L21 Ni₂TiGa
functional: r2SCANh
Ni spin magnetic moment ms: 0.23 μB
Ti spin magnetic moment ms: 0.17 μB